* hexagonal ScRh3B2 in P6_222, no spin: DFT-r2SCAN mass density 8.41 g cm⁻³, E_coh 6.16 eV/atom, density of states at the Fermi energy 0.464 per eV per atom